Calculated properties

According to TPSS, orthorhombic SrMgGaAl2 [Imm2] has a volume of 22.7 Å³ per atom.